Computed values

r²SCAN predicts that AgH3SO5 (No. 1) has a volume of the unit cell (Z = 2) of 244.6 Å³.
r²SCAN gives Li3Ta3O8 (R-3m) a cell volume (hexagonal axes, Z = 3) of 470.4 Å³ and a volume per atom of 11.20 Å³.
r²SCAN predicts that Mn2FeC (P21/c) has a conventional cell volume (16 atoms) of 165.0 Å³.
LDA predicts that Cu2Mg2Ba (No. 139) has a cell volume (Z = 2) of 217.9 Å³.
PBEsol gives NiPd2CoSi4 (No. 6) a unit cell volume (Z = 2) of 209.4 Å³ and a volume per atom of 13.09 Å³.
PBEsol gives AgCu2Ru (No. 156) a cell volume V of 53.37 Å³ and a number of atoms in the cell of 4.
r²SCAN predicts that InCuPdTa (No. 216) has a volume of the conventional unit cell (Z = 4) of 258.3 Å³.
r2SCAN+rVV10 gives RbYZnTe3 (Cmcm) a unit cell volume of 811.4 Å³ and a number of atoms in the cell of 24.
SevenNet-l3i5 (machine-learned potential) predicts that Ta2O5 (Pmm2) (remark: doubtful) has a unit cell volume (Z = 2) of 179.2 Å³ and a volume per atom of 12.80 Å³.
SevenNet-l3i5 (machine-learned potential) predicts that ZnHgCdMg2Te5 (No. 8) has a unit cell volume of 687.8 Å³ and a number of formula units Z of 2.
r²SCAN predicts that Al3Ga3As5Sb (No. 156) has a unit cell volume of 285.4 Å³, a number of formula units Z of 1 and a volume per atom of 23.78 Å³.
MACE-MPA-0 (machine-learned potential) predicts that VTaO5 (No. 10) has a volume of the conventional unit cell of 185.6 Å³ and a number of formula units Z of 2.
PBE+D3(BJ) gives TaMoS2Se2 (P3m1) a volume of the unit cell of 115.7 Å³ and a number of atoms in the cell of 6.
EAM (force field) predicts that Al3Pt (No. 65) (remark: doubtful: it relaxed to a cell whose proportions differ from the given one's by over 8%) has a cell volume of 123.5 Å³, a number of atoms in the cell of 8 and a volume per atom of 15.43 Å³.
PET-MAD-S 1.6 (machine-learned potential) predicts that Sn4AgCdMg2Sr2 (No. 21) has a volume of the unit cell (Z = 2) of 544.5 Å³.
r2SCAN+U+rVV10 gives Cr2Cs3I9 (No. 194) a volume of the unit cell of 1125 Å³ and a number of atoms in the cell of 28.
r²SCAN predicts that Pt5Mg2AsP (No. 99) has a unit cell volume (Z = 1) of 144.3 Å³ and a volume per atom of 16.03 Å³.
PET-OMATPES (a learned potential that was trained on r2SCAN), at its own relaxed structure and not DFT's predicts that In3Gd (No. 221) has a unit-cell volume (4 atoms) of 100.1 Å³.
r²SCAN gives Mo2MgSi4 (No. 139) a cell volume V (14 atoms) of 202.0 Å³.
PBE gives Mo2AsP (No. 26) a unit cell volume of 124.3 Å³ and a number of formula units Z of 2.
r²SCAN gives Ba3Ir(CN)3 (P63/m) a unit cell volume (20 atoms) of 431.0 Å³.
vdW-DF3-opt2 gives ScY3O4Br4 (No. 38) a volume of the unit cell of 467.8 Å³, a number of formula units Z of 2 and a volume per atom of 19.49 Å³.
r²SCAN predicts that RuLaB (No. 62) has a volume of the unit cell of 235.4 Å³ and a number of formula units Z of 4.
optB86b-vdW predicts that AgAlS2 (P3m1) has a cell volume (4 atoms) of 73.08 Å³ and a volume per atom of 18.27 Å³.